ScCo [Pm-3m] was studied in r²SCAN, where its unit cell volume equals 30.90 Å³ and its number of atoms in the cell equals 2. Within r²SCAN, Ba7Bi3O2 [I4/mmm] is found to have a unit cell volume (24 atoms) of 852.5 Å³.